DFT results

Q: What does PET-OMat-S (machine-learned potential) give for Ti4MnRh3 (P4/mmm)?
A: The cell volume (8 atoms) is 115.9 Å³.

Task: estimate the DFT (r2SCAN) result for orthorhombic Y<sub>3</sub>HfN<sub>4</sub> (Cmmm, #65).
Answer: unit cell volume (16 atoms) 218.9 Å³

Q: What does MS1 give for hexagonal K<sub>3</sub>Sb?
A: The unit-cell volume (Z = 2) is 353.8 Å³.

Q: What does HSEsol give for monoclinic SiSn (Cm, #8)?
A: The cell volume V is 314.0 Å³ and the number of formula units Z is 6.

Q: What does optB88-vdW give for orthorhombic CoAuAg<sub>2</sub> (Pmm2, #25)?
A: The conventional cell volume is 64.72 Å³, the number of formula units Z is 1 and the volume per atom is 16.18 Å³.

Q: What does DFT (r2SCAN) give for trigonal BaSi<sub>4</sub>O<sub>9</sub> (P321, #150)?
A: The unit cell volume is 493.1 Å³ and the number of atoms in the cell is 42.

Task: estimate the hybrid DFT (HSE06) result for orthorhombic Sr<sub>8</sub>S<sub>2</sub>TeSe<sub>5</sub> (Immm, #71).
Answer: unit cell volume (32 atoms) 984.9 Å³

Q: What does DFT-PBEsol give for Al4C3 (C2/m) (remark: doubtful: it relaxed to a cell whose proportions differ from the given one's by over 8%)?
A: The volume of the conventional unit cell is 160.8 Å³ and the number of formula units Z is 2.

Q: What does DFT-PBEsol give for rhombohedral CsFeF<sub>6</sub> (R-3, #148)?
A: The unit cell volume (hexagonal axes) is 407.3 Å³ and the number of formula units Z is 3.

Q: What does r2SCAN+D3(BJ) give for orthorhombic Cu<sub>2</sub>AlTeSe<sub>2</sub> (Cmc2<sub>1</sub>, #36)?
A: The volume of the conventional unit cell is 540.9 Å³ and the number of formula units Z is 4.

Task: estimate the DFT (r2SCAN) result for C11b Zr<sub>2</sub>Pd.
Answer: unit-cell volume 120.1 Å³ and number of atoms in the cell 6

Q: What does DFT-PBEsol give for monoclinic CsK<sub>2</sub>Na<sub>2</sub>H<sub>5</sub> (C2/m, #12)?
A: The unit cell volume is 422.4 Å³ and the number of formula units Z is 2.